Computed values

Within DFT-r2SCAN, orthorhombic Ti3C2N [Immm] is found to have a unit cell volume (Z = 2) of 119.2 Å³. Within DFT-r2SCAN, trigonal Cs2LiInF6 [P-3m1] is found to have a unit cell volume of 183.7 Å³ and a number of formula units Z of 1. Within DFT-r2SCAN, orthorhombic Ti4WGe5Sb5 [Fmmm] is found to have a unit cell volume of 2344 Å³ and a number of formula units Z of 8. orthorhombic TaWCN [Pmn2_1] was studied in DFT (LDA), where its unit cell volume equals 82.53 Å³ and its number of formula units Z equals 2. orthorhombic PuSn2 [Cmmm] was studied in PET-OMat-S (machine-learned potential) (remark: doubtful: it relaxed to a cell whose proportions differ from the given one's by over 8%), where its unit cell volume equals 157.4 Å³ and its number of formula units Z equals 2. Within DFT-HSE06, hexagonal ZrPtZn [P-62m] is found to have a unit cell volume (9 atoms) of 156.7 Å³. Within DFT-r2SCAN, trigonal Cs6OPo2 [P-3m1] is found to have a unit cell volume of 404.0 Å³ and a number of formula units Z of 1. tetragonal ordered CdSn0.5Si0.5As2 [I-4] was studied in DFT-r2SCAN, where its unit cell volume equals 418.0 Å³ and its number of atoms in the cell equals 16. rhombohedral CuBiO2 [R-3m] was studied in DFT (LDA), where its unit cell volume (hexagonal axes) equals 151.4 Å³ and its number of atoms in the cell equals 12. trigonal Na2HfSb2 [P-3m1] was studied in DFT-r2SCAN, where its unit cell volume equals 137.4 Å³ and its number of atoms in the cell equals 5. orthorhombic Mg3NbRh4 [Pmmm] was studied in DFT-r2SCAN, where its unit cell volume (Z = 1) equals 121.2 Å³ and its volume per atom equals 15.15 Å³. SrPd2Zn2 [I4/mmm] was studied in r2SCAN+rVV10, where its unit cell volume equals 191.4 Å³ and its number of atoms in the cell equals 10.